First-principles data

formula, symmetry, theory, D(E) averaged from about 0.2 eV below to about 0.2 eV above EF [states/eV per atom]
In2GaAsBi2, Imm2, r²SCAN, 0.063
TiNi2Al5, Cm, GGA-PBEsol, 0.464